formula	symmetry	system	theory	result	measured
orthorhombic PaNbO₅	#62	element: O	harmonic phonons in HSE06 (as a correction to r2SCAN's)	upper-to-lower edge frequency ratio of the lowest phonon band gap (HSE06, 1 if no gap) 1.11; harmonic ZPVE at the HSE06 level 61.6 meV atom⁻¹; lattice vibrational entropy at 298 K from HSE06 harmonic phonons 150.5 J/(mol K); harmonic vibrational specific heat Cv at T = 298 K calculated with HSE06 138.6 J/(mol K); average vibrational frequency of O (HSE06) 384 cm^-1; O mean force constant ⟨F⟩ from HSE06 184 N/m	-
orthorhombic TlPbZrTaO₆	#39	element: Zr	harmonic phonons in HSE06 (as a correction to r2SCAN's)	upper-to-lower edge frequency ratio of the lowest phonon band gap (HSE06, 1 if no gap) 1.14; harmonic ZPVE at the HSE06 level 52.1 meV atom⁻¹; lattice vibrational entropy at 298 K from HSE06 harmonic phonons 275 J/(mol K); harmonic vibrational specific heat Cv at T = 298 K calculated with HSE06 207 J/(mol K); average vibrational frequency of Zr (HSE06) 214 cm^-1; Zr mean force constant ⟨F⟩ from HSE06 298 N/m	-
Sr2Ir3O8	C2/m	element: Sr	harmonic phonons in HSE06 (with PBEsol+U's Born charges)	upper-to-lower edge frequency ratio of the lowest phonon band gap (HSE06, 1 if no gap) 1.07; harmonic ZPVE at the HSE06 level 67.7 meV atom⁻¹; lattice vibrational entropy at 298 K from HSE06 harmonic phonons 257 J/(mol K); harmonic vibrational specific heat Cv at T = 298 K calculated with HSE06 244 J/(mol K); average vibrational frequency of Sr (HSE06) 142 cm^-1; Sr mean force constant ⟨F⟩ from HSE06 118 N/m	-
tetragonal V₂Ru₄ZnSn	#123	element: Sn	harmonic phonons in HSE06 (as a correction to r2SCAN's)	upper-to-lower edge frequency ratio of the lowest phonon band gap (HSE06, 1 if no gap) 1; harmonic ZPVE at the HSE06 level 37.5 meV atom⁻¹; lattice vibrational entropy at 298 K from HSE06 harmonic phonons 223.2 J/(mol K); harmonic vibrational specific heat Cv at T = 298 K calculated with HSE06 184.0 J/(mol K); average vibrational frequency of Sn (HSE06) 191 cm^-1; Sn mean force constant ⟨F⟩ from HSE06 289 N/m	-
cubic Li₁₆O₇	#225	element: O	harmonic phonons in HSE06 (as a correction to r2SCAN's)	upper-to-lower edge frequency ratio of the lowest phonon band gap (HSE06, 1 if no gap) 1; harmonic ZPVE at the HSE06 level 78.4 meV atom⁻¹; lattice vibrational entropy at 298 K from HSE06 harmonic phonons 299 J/(mol K); harmonic vibrational specific heat Cv at T = 298 K calculated with HSE06 407 J/(mol K); average O phonon frequency (HSE06) 373 cm^-1; O mean force constant ⟨F⟩ from HSE06 143 N/m	-
monoclinic Ba₂Bi₂O₅	#14	-	harmonic phonons in HSE06 (as a correction to r2SCAN's)	upper-to-lower edge frequency ratio of the lowest phonon band gap (HSE06, 1 if no gap) 1.08; harmonic ZPVE at the HSE06 level 42.3 meV atom⁻¹; lattice vibrational entropy at 298 K from HSE06 harmonic phonons 288.9 J/(mol K); harmonic vibrational specific heat Cv at T = 298 K calculated with HSE06 196.2 J/(mol K)	-
tetragonal Be₂SiO₄	#122	-	harmonic phonons in HSE06 (as a correction to r2SCAN's)	upper-to-lower edge frequency ratio of the lowest phonon band gap (HSE06, 1 if no gap) 1.01; harmonic ZPVE at the HSE06 level 110.6 meV atom⁻¹; lattice vibrational entropy at 298 K from HSE06 harmonic phonons 59.5 J/(mol K); harmonic vibrational specific heat Cv at T = 298 K calculated with HSE06 94.5 J/(mol K)	Be2SiO4 (phenacite, R-3): standard entropy 15.4 cal/(mol K) (298 K), heat capacity 22.84 cal/(mol K) (298 K)
tetragonal AgHgBeInTe₄	#82	-	harmonic phonons in HSE06 (as a correction to r2SCAN's)	upper-to-lower edge frequency ratio of the lowest phonon band gap (HSE06, 1 if no gap) 2.28; harmonic ZPVE at the HSE06 level 25.5 meV atom⁻¹; lattice vibrational entropy at 298 K from HSE06 harmonic phonons 345.6 J/(mol K); harmonic vibrational specific heat Cv at T = 298 K calculated with HSE06 188.8 J/(mol K)	-